Calculated properties

C15 YNi₂(100) on a tetragonal WSi₂(001) substrate by r²SCAN+rVV10 -> separation work 4.09 J m-2, minimum atom–atom distance between film and substrate 2.18 Å, contact potential difference -1.80 eV
monoclinic Sn₂PdLa (P2₁/m, no. 11) by DFT (r2SCAN) -> elastic shear modulus 28.8 GPa, Young's modulus E 77.1 GPa, Poisson's ratio ν 0.34, theoretical density 7.90 g cm⁻³, bulk modulus (K) 77.6 GPa, universal elastic anisotropy (AU) 0.74
BaCa2As2 (P-3m1), electrons by HSE06 with spin–orbit coupling -> Seebeck coefficient at 900 K and a carrier concentration of 1e+18 cm⁻³ -668 μV/K, Seebeck coefficient at 900 K and a carrier concentration of 1e+19 cm⁻³ -470 μV/K, Seebeck coefficient at 900 K and a carrier concentration of 1e+20 cm⁻³ -275 μV/K, Seebeck coefficient at 900 K and a carrier concentration of 1e+21 cm⁻³ -106 μV/K
non-crystalline Ga–Ge–Te–S (10 at.% Ga, 18 at.% Ge, 32 at.% Te and 40 at.% S) by r²SCAN with HSE06's shift (remark: a learned potential made the glass) -> optical constant n at 1550 nm 2.938
La2Er2In2O (I4/mmm) by HSEsol -> net magnetization 0.85 μB/atom
monoclinic W₂InAgO₈ (P2/c, no. 13), (1 0 0) face, outermost layer a half-occupied layer of Ag, subsurface O by DFT (r2SCAN) -> scalar surface stress ½ Tr f (positive if tensile) -0.8 N/m
orthorhombic SnGa₃Y₄ (Pmm2, no. 25) by PET-OMat-S (machine-learned potential) -> B0 65 GPa
HoMg2 (P63/mmc) by DFT (r2SCAN) -> ⟨V_Bader⟩(Ho) 26.0 Å3, ⟨V_Bader⟩(Mg) 20.2 Å3
tetragonal SnCrPtO₆ (P4₂nm, no. 102) by r²SCAN shifted to the HSE06 gap -> no(589 nm) 0.69, refractive index for 589 nm light polarised parallel to the c-axis 1.65
wurtzite CdTe, Sb_Te defect, growth conditions giving the lowest defect formation energy by r²SCAN+rVV10 with HSE06 band edges (remark: further charges may be stable) -> formation energy (charge +2, Fermi level at VBM) 1.70 eV, formation energy (charge +1, Fermi level at VBM) 1.26 eV, formation energy (charge 0, Fermi level at VBM) 0.94 eV, formation energy (charge -1, Fermi level at VBM) 1.41 eV
orthorhombic BiGaSr₂Sb (Pmmn, no. 59) by r²SCAN+rVV10 -> wavelength of the reflectance dip 490 nm, reflectivity at the dip 36 %
rhombohedral BaCoAs₂O₈ (R-3, no. 148) by hybrid DFT (HSE06) -> theoretical smallest direct gap 2.79 eV
tetragonal Bi₄Au₃AgBa₂ (P-4m2, no. 115) by r²SCAN+rVV10 -> formation enthalpy -0.54 eV atom⁻¹
rhombohedral VKRb₃Cl₆ (R-3c, no. 167) by r²SCAN+U+rVV10 -> main component Vzz of the EFG tensor at Cl 5.54 ×10²¹ V/m², (Vxx − Vyy)/Vzz at the Cl site 0.16, magnitude of the Cl quadrupole coupling constant 11.0 MHz, highest Cl NQR frequency 5.50 MHz
non-crystalline AlO (atomic ratio Al:O = 40:60), Ir_Al defect, site average by hybrid DFT (HSE06) (remark: this method failed its lab check; a learned potential made the glass) -> (−/2−) CTL above the VBM 4.22 eV, (−/2−) CTL below the CBM 1.24 eV, (0/2−) CTL above the VBM 3.94 eV, (0/2−) CTL below the CBM 1.52 eV
CaLaZn (I4mm) by DFT (r2SCAN) -> elastic shear modulus 20.0 GPa, Young's modulus E 49.1 GPa, Poisson's ratio ν 0.23, theoretical density 4.40 g cm⁻³, bulk modulus (K) 30.1 GPa, universal elastic anisotropy (AU) 0.26